Crystal, Space group, Functional, Remark, Calculated energy band gap [eV]
orthorhombic Hg₄ZnSe₂Te₃, No. 44, r²SCAN+SOC, doubtful: so small a gap may close between the k-points, 0.04